Calculated properties

Formula & Space group & Theory & Result \\
\hline
YSn2O3Cl & P4/nmm & r2SCAN+rVV10 & unit cell volume (Z = 2) 237.7 Å³; volume per atom 16.98 Å³ \\
InAl5P6 & R3 & DFT (LDA) & volume of the conventional unit cell (hexagonal axes, Z = 3) 746.0 Å³ \\
WMoGe2Si2 & C2/m & PET-OMat-S (machine-learned potential) & conventional cell volume 173.7 Å³; number of atoms in the cell 12; volume per atom 14.48 Å³ \\
Li2Ba4Cd3As6 & Cmcm & r2SCAN+rVV10 & conventional cell volume 1601 Å³; number of formula units Z 4 \\
AgBiGe3Te5 & R3m & r2SCAN+rVV10 & cell volume (hexagonal axes, 30 atoms) 829.8 Å³ \\
SrLaPd2As2 & P-3m1 & DFT-r2SCAN & volume of the conventional unit cell (6 atoms) 138.4 Å³ \\
Si5C3 & P-43m & DFT-r2SCAN & unit cell volume 100.2 Å³; number of formula units Z 1; volume per atom 12.52 Å³ \\
VSi4C5 & Imm2 & DFT-PBEsol & unit-cell volume 212.0 Å³; number of atoms in the cell 20 \\
La2AuZnAg2 & Cm & DFT-r2SCAN & cell volume V (24 atoms) 577.1 Å³ \\
Os5Cu3 & P-6m2 & DFT-r2SCAN & cell volume V 107.0 Å³; number of formula units Z 1 \\
MoCo3 & I4/mmm & DFT-PBEsol & unit cell volume 89.82 Å³; number of formula units Z 2; volume per atom 11.23 Å³ \\
Mn2FeZn & Cmmm & DFT-r2SCAN & unit cell volume (8 atoms) 108.2 Å³ \\
Bi3TeS6 & P21/m & DFT (LDA) & unit cell volume (20 atoms) 502.0 Å³ \\
KOsF6 & R-3m & mBEEF & volume of the conventional unit cell (hexagonal axes, Z = 3) 365.3 Å³ \\
WZ InAs & - & DFT (LDA) & cell volume V 110.6 Å³; number of formula units Z 2; volume per atom 27.65 Å³ \\
La8N5 & C2/m & DFT-r2SCAN & volume of the conventional unit cell (Z = 2) 599.0 Å³; volume per atom 23.04 Å³ \\
Cd2BeTe3 & C2 & r2SCAN+rVV10 & volume of the unit cell 1077 Å³; number of atoms in the cell 36 \\
MoVSi & Pnma & DFT-PBEsol & volume of the unit cell 162.1 Å³; number of formula units Z 4 \\
Cs2RuCl6 & Fm-3m & MACE-MPA-0 (machine-learned potential) & unit cell volume (Z = 4) 1216 Å³ \\
Ru2PdNiSi4 & Pm & DFT-r2SCAN & unit-cell volume (8 atoms) 107.2 Å³ \\
Sc2Ti2SiGe & Imma & DFT-HSE06 & conventional cell volume (24 atoms) 438.0 Å³ \\
Ga5P2As3 & I-4m2 & DFT-PBEsol & unit cell volume 432.0 Å³; number of formula units Z 2 \\
rutile SnO2 & - & rigid-ion Morse (force field) & volume of the unit cell 71.80 Å³; number of formula units Z 2; volume per atom 11.97 Å³ \\
GdGaB4 & Cmmm & PBE+U & cell volume V (24 atoms) 260.2 Å³ \\